## trigonal In$_3$BN$_4$ in P3m1, trigonal
SevenNet-0 (machine-learned potential) results
unit cell volume: 109.7 Å³
number of atoms in the cell: 8
volume per atom: 13.71 Å³

## tetragonal NbTaSi in I4/mmm, tetragonal
PET-OMat-S (machine-learned potential) results
unit cell volume (12 atoms): 202.6 Å³

## tetragonal Ni$_2$PdSi$_2$ in P4/mbm, tetragonal
DFT-PBEsol results
unit cell volume: 118.3 Å³
number of atoms in the cell: 10

## orthorhombic Pt$_2$Al in Pmma, orthorhombic
MACE-MPA-0 (machine-learned potential) results
unit cell volume: 358.0 Å³
number of formula units Z: 8
volume per atom: 14.92 Å³

## monoclinic Y$_4$Co$_4$Ga in C2/m, monoclinic
DFT-PBEsol results
cell volume V: 329.3 Å³
number of atoms in the cell: 18
volume per atom: 18.29 Å³

## NiZr2Te4 in Cm
r²SCAN+rVV10 results
unit-cell volume: 364.3 Å³
number of formula units Z: 2

## orthorhombic MgB$_7$ in Imma, orthorhombic
DFT-r2SCAN results
unit cell volume (64 atoms): 503.7 Å³
volume per atom: 7.870 Å³

## trigonal Na$_2$PdC$_2$ in P-3m1, trigonal
DFT-r2SCAN results
cell volume V: 88.95 Å³
number of atoms in the cell: 5

## orthorhombic ZrTiPdPtSi$_2$ in I2$_1$2$_1$2$_1$, orthorhombic
DFT-HSE06 results
volume of the unit cell (Z = 4): 423.0 Å³

## cubic Ni$_2$HfGa in Fm-3m, cubic
MS2 results
conventional cell volume (Z = 4): 215.0 Å³

## tetragonal zircon BiVO$_4$ in I4$_1$/amd, tetragonal
WC results
volume of the unit cell: 346.9 Å³
number of formula units Z: 4
volume per atom: 14.45 Å³

## TiTaNb5Mo in R3m
r²SCAN+rVV10 results
cell volume (hexagonal axes, 24 atoms): 416.6 Å³
volume per atom: 17.36 Å³

## CoCu5 in P4/mmm
EAM (force field) results
cell volume V: 70.27 Å³
number of atoms in the cell: 6
volume per atom: 11.71 Å³

## tetragonal Pt$_5$Ni in P4/mmm, tetragonal
PET-OMat-S (machine-learned potential) results
volume of the conventional unit cell (Z = 1): 88.98 Å³
volume per atom: 14.83 Å³

## Rb2KRhF6 in Fm-3m
r²SCAN+D3(BJ) results
unit cell volume (40 atoms): 695.4 Å³

## monoclinic Sn$_5$Ge in Cm, monoclinic
DFT-PBEsol results
cell volume: 787.6 Å³
number of formula units Z: 4

## NbNiCo4 in F-43m
PET-OMat-S (machine-learned potential) results
conventional cell volume (Z = 4): 288.8 Å³

## tetragonal Sc$_3$Mg$_3$In$_2$ in P4/mmm, tetragonal
r²SCAN+rVV10 results
unit-cell volume (8 atoms): 179.3 Å³

## YHfNi4Ga2 in P-6m2
SOGGA results
cell volume V: 117.7 Å³
number of formula units Z: 1

## orthorhombic Ra$_2$Pd$_2$Au in Cmce, orthorhombic
DFT-PBEsol results
unit-cell volume: 533.4 Å³
number of formula units Z: 4

## tetragonal NaMn$_2$AsTe in I4mm, tetragonal
DFT-r2SCAN results
unit-cell volume: 248.9 Å³
number of atoms in the cell: 10

## trigonal Zn$_2$SeTe in P3m1, trigonal
Stillinger-Weber (force field) results
unit cell volume (4 atoms): 102.6 Å³

## orthorhombic BaBiO$_2$Cl in Cmcm, orthorhombic
r²SCAN+rVV10 results
unit cell volume (Z = 4): 430.2 Å³
volume per atom: 21.51 Å³

## monoclinic Al$_4$Ga$_2$NP$_2$As$_3$ in Cm, monoclinic
DFT (LDA) results
volume of the unit cell (24 atoms): 459.3 Å³